DFT results

## Zr2MoPd (Fm-3m), partner: sapphire(0001)
r2SCAN results
W_adh with a sapphire (0001) substrate from r²SCAN: 2.87 J m-2
r2SCAN ratio of work of adhesion on sapphire(0001) to work of cohesion: 0.67